First-principles data

We ran r2SCAN on the Co2 Ni4 Pd1 (11$\bar{2}$0) surface in R$\bar{3}$m (5.0-Å-thick slab) and found that its surface formation energy is 2.16 J m-2.

When the C1 Ga1 Zr3 (001) surface in Cmcm is calculated with r2SCAN, the surface formation energy is 2.04 J m-2.

When the nitrogen trifluoride (20$\bar{2}$3) surface in P6$_3$mc is calculated with r2SCAN+rVV10, the surface formation energy is 0.09 J m-2.

We ran PET-OMat-S (machine-learned potential) on the Be1 Cd2 Mg1 Te4 (010) surface in Cm (6.6-Å-thick slab) and found that its surface formation energy is 0.23 J m-2.